{"compound": "orthorhombic Ca1 O3 S1", "space_group": "#40", "method": "r2SCAN shifted to the HSE06 gap", "n (E ∥ a, λ = 589 nm)": 1.78, "refractive index along the b axis at 589 nm": 1.65, "refractive index along the c axis at 589 nm": 1.76}
{"compound": "rhombohedral Y7CoCl12 (yttrium cobalt chloride)", "space_group": "#148", "method": "r2SCAN+rVV10", "electron effective mass m_n* (density of states) [m_0]": 10, "effective density of states at the conduction band edge at 300 K [cm⁻³]": 8.5e+20, "splitting between the lowest and second-lowest conduction bands [eV]": 0.08, "effective mass (holes) [m_0]": 2.3, "m_dh* [m_0]": 6.7, "N_V (300 K) [cm⁻³]": 4.3e+20}